First-principles data

- bismuth gallium aluminum oxide (BiGa$_{2}$AlO$_{6}$) (C2/c): hybrid DFT (HSE06) calculated E$_{g}$ (direct) 4.23 eV, calculated E$_{g}$ (with SOC) 3.87 eV, calculated lowest direct energy gap with spin–orbit effects 3.87 eV
- palladium cobaltate delafossite: r2SCAN+U width of the energy range where the principal components of Re ε differ in sign 0.62 eV, mean interband ε″ (800–2500 nm) 3.5